At the DFT-r2SCAN level, tetragonal Ti6CoZn (I4/mmm) shows a net spin moment of 0.0 μB/atom.

At the DFT-r2SCAN level, Co2Fe3 (C2/m) (-1.2% biaxial strain in the (001) plane) shows a net spin moment of 2.4 μB/atom.

At the r2SCAN+rVV10 level, trigonal Ge2TaSe4 (P3m1) (remark: the magnetic order is undecided) shows a net spin moment of 0.1 μB/atom.

At the r2SCAN+U level, rhombohedral CsCeZn2Br8 (R-3) shows a net spin moment of 0.1 μB/atom.

At the DFT-r2SCAN level, monoclinic Cs2Gd4Cu4S9 (C2/m) shows a net spin moment of 0.0 μB/atom.

At the DFT-PBEsol level, rhombohedral Ni2ZrSnO6 (R3) (FM ordering) shows a net spin moment of 0.4 μB/atom.

According to mTASK, monoclinic Cu3Fe2Co (Pm) has a net spin moment of 1.3 μB/atom.

According to DFT-r2SCAN, monoclinic EuY2F8 (Cm) has a net spin moment of 0.6 μB/atom.